Simulation summary

| Compound | Space group | Method | Result |
|---|---|---|---|
| Bi3SiO7 | P63 | r2SCAN | 2p-projected electron count per O site in the occupied bands 5.0; mean energy of the filled oxygen 2p states measured from the Fermi level -2.73 eV |
| Mn5Si3-type Zr5Si3 | - | r2SCAN | 4d-projected electron count per Zr site in the occupied bands 3.1; mean energy of the filled zirconium 4d states measured from the Fermi level -1.92 eV; 3p-projected electron count per Si site in the occupied bands 3.0; mean energy of the filled silicon 3p states measured from the Fermi level -2.76 eV |
| brownmillerite Sr2Fe2O5 | Ima2, No. 46 | r2SCAN+U | 3d-projected electron count per Fe site in the occupied bands 5.7; occupied Fe 3d band centre relative to the VBM -5.71 eV; 2p-projected electron count per O site in the occupied bands 5.2; occupied O 2p band centre relative to the VBM -2.66 eV |
| CaNi2GeAs | I4mm, No. 107 | r2SCAN | 4s-projected electron count per As site in the occupied bands 1.7; mean energy of the filled arsenic 4s states measured from the Fermi level -12.00 eV; 4p-projected electron count per As site in the occupied bands 4.0; mean energy of the filled arsenic 4p states measured from the Fermi level -4.20 eV |
| BaMgAg4In2 | R-3m, No. 166 | r2SCAN | 5p-projected electron count per Ba site in the occupied bands 6.0; mean energy of the filled barium 5p states measured from the Fermi level -13.88 eV; 4d-projected electron count per Ag site in the occupied bands 9.8; mean energy of the filled silver 4d states measured from the Fermi level -5.12 eV; 5s-projected electron count per In site in the occupied bands 1.5; mean energy of the filled indium 5s states measured from the Fermi level -5.56 eV |
| PbIn2ThTe4 | P2/m | r2SCAN+rVV10 | 6d-projected electron count per Th site in the occupied bands 2.4; 5f-projected electron count per Th site in the occupied bands 0.6; occupied Th 5f band centre relative to the VBM -2.08 eV; 5s-projected electron count per Te site in the occupied bands 1.7; occupied Te 5s band centre relative to the VBM -11.40 eV; 5p-projected electron count per Te site in the occupied bands 4.4 |
| BaPtZn3 | Cmcm | r2SCAN | 5p-projected electron count per Ba site in the occupied bands 6.0; mean energy of the filled barium 5p states measured from the Fermi level -13.98 eV; 5d-projected electron count per Pt site in the occupied bands 9.4; mean energy of the filled platinum 5d states measured from the Fermi level -3.46 eV; 3d-projected electron count per Zn site in the occupied bands 10; mean energy of the filled zinc 3d states measured from the Fermi level -7.43 eV |
| CeCoPH | P4/nmm, No. 129 | r2SCAN | 5d-projected electron count per Ce site in the occupied bands 2.3; mean energy of the filled cerium 5d states measured from the Fermi level -3.19 eV; 4f-projected electron count per Ce site in the occupied bands 1.1; mean energy of the filled cerium 4f states measured from the Fermi level -0.48 eV; 3d-projected electron count per Co site in the occupied bands 7.9; mean energy of the filled cobalt 3d states measured from the Fermi level -2.18 eV |
| AgCu2AsTe4 | I-42m, No. 121 | r2SCAN+rVV10 | 4p-projected electron count per As site in the occupied bands 3.1; mean energy of the filled arsenic 4p states measured from the Fermi level -4.84 eV; 5s-projected electron count per Te site in the occupied bands 1.8; mean energy of the filled tellurium 5s states measured from the Fermi level -11.66 eV; 5p-projected electron count per Te site in the occupied bands 4.4; mean energy of the filled tellurium 5p states measured from the Fermi level -3.31 eV |
| LaAuAl | Pnma, No. 62 | r2SCAN | 5d-projected electron count per La site in the occupied bands 2.3; mean energy of the filled lanthanum 5d states measured from the Fermi level -2.28 eV; 4f-projected electron count per La site in the occupied bands 0.2; mean energy of the filled lanthanum 4f states measured from the Fermi level -1.82 eV; 5d-projected electron count per Au site in the occupied bands 9.5; mean energy of the filled gold 5d states measured from the Fermi level -5.12 eV |
| K4Ce3PuSe8 | R-3m, No. 166 | r2SCAN+rVV10 | 3p-projected electron count per K site in the occupied bands 6.0; occupied K 3p band centre relative to the VBM -14.37 eV; 5d-projected electron count per Ce site in the occupied bands 1.7; 4f-projected electron count per Ce site in the occupied bands 1.2; occupied Ce 4f band centre relative to the VBM -0.25 eV; 6d-projected electron count per Pu site in the occupied bands 2.0 |
| Sr2ZnSnO5 | Cmc21, No. 36 | r2SCAN | 3d-projected electron count per Zn site in the occupied bands 9.9; occupied Zn 3d band centre relative to the VBM -4.61 eV; 5s-projected electron count per Sn site in the occupied bands 0.7; occupied Sn 5s band centre relative to the VBM -6.31 eV; 5p-projected electron count per Sn site in the occupied bands 0.9; occupied Sn 5p band centre relative to the VBM -3.69 eV |
| K2AuH | Cmcm | r2SCAN+rVV10 | 3p-projected electron count per K site in the occupied bands 6.0; occupied K 3p band centre relative to the VBM -14.31 eV; 5d-projected electron count per Au site in the occupied bands 9.9; occupied Au 5d band centre relative to the VBM -3.08 eV; 1s-projected electron count per H site in the occupied bands 1.6; occupied H 1s band centre relative to the VBM -1.75 eV |
| Sr6BiAl(BO3)6 | R-3, No. 148 | r2SCAN | 2p-projected electron count per B site in the occupied bands 1.1; occupied B 2p band centre relative to the VBM -4.52 eV; 2p-projected electron count per O site in the occupied bands 5.1; occupied O 2p band centre relative to the VBM -2.83 eV |
| BaCuGe2 | R-3m | r2SCAN | 4p-projected electron count per Ge site in the occupied bands 3.2; mean energy of the filled germanium 4p states measured from the Fermi level -3.16 eV |
| Pd2PtSn | F-43m, No. 216 | r2SCAN | 5p-projected electron count per Sn site in the occupied bands 2.6; mean energy of the filled tin 5p states measured from the Fermi level -4.36 eV |